DFT results

We ran r2SCAN meta-GGA on a (001)-oriented surface of monoclinic Ti$_{2}$La$_{2}$O$_{7}$ (outermost layer O, subsurface O, La, O, O and La, from the bulk band edges) and found that its surface electron affinity is 3.44 eV.
When a (101)-oriented surface of orthorhombic GaPdAgO$_{4}$ (space group Imma) (outermost layer a half-occupied layer of Ga, subsurface Ag, from the bulk band edges) is calculated with r2SCAN meta-GGA, the surface electron affinity is 4.97 eV.